First-principles data

At the r2SCAN level, CdAs<sub>2</sub> (space group I4<sub>1</sub>22) shows a total spin moment of 0.00 μB per formula unit. At the PBE level, Cr<sub>3</sub>SnN (space group Pm-3m) shows a total spin moment of 0.00 μB per formula unit. According to r2SCAN, Hf<sub>4</sub>CoAg (space group P4/mmm) (remark: other calculations of this phase find no net moment) has a total spin moment of 1.06 μB per formula unit. At the r2SCAN level, Y<sub>4</sub>PtCu<sub>3</sub> (space group Pmm2) shows a total spin moment of 0.00 μB per formula unit. According to r2SCAN, NaCaTi<sub>2</sub>VSiO<sub>10</sub> (space group P2<sub>1</sub>) has a total spin moment of 0.00 μB per formula unit. According to r2SCAN, SrAl2SiP (space group P3m1) has a total spin moment of 0.00 μB per formula unit. According to r2SCANh, Sr<sub>23</sub>AgW<sub>7</sub>ReO<sub>48</sub> (space group P-1) has a total spin moment of 0.00 μB per formula unit. At the r2SCAN+rVV10 level, NaScAs2O7 (space group C2) shows a total spin moment of 0.00 μB per formula unit. At the r2SCAN+rVV10 level, Ti2HSe (space group P4/nmm) shows a total spin moment of 0.00 μB per formula unit. According to r2SCAN, NaAlSi<sub>2</sub>P<sub>4</sub> (space group I-4) has a total spin moment of 0.00 μB per formula unit. According to r2SCAN, Hf<sub>2</sub>Bi (space group I4/mmm) (remark: the magnetic order is undecided) has a total spin moment of 0.4 μB per formula unit. At the r2SCANh level, Al<sub>4</sub>TiO<sub>8</sub> (space group C2/m) shows a total spin moment of 0.00 μB per formula unit. At the optB86b-vdW level, GeSe<sub>2</sub> (space group P-3m1) shows a total spin moment of 0.00 μB per formula unit. At the r2SCAN level, CeCuAl<sub>3</sub> (space group Fmm2) (remark: another spin order may be lower) shows a total spin moment of 0.96 μB per formula unit. At the r2SCAN level, CsTaSe<sub>3</sub> (space group Cmc2<sub>1</sub>) shows a total spin moment of 0.00 μB per formula unit. At the PBEsol level, Re<sub>4</sub>Fe<sub>2</sub>PtPd<sub>3</sub> (space group P4mm) (remark: another spin order may be lower) shows a total spin moment of 3.51 μB per formula unit.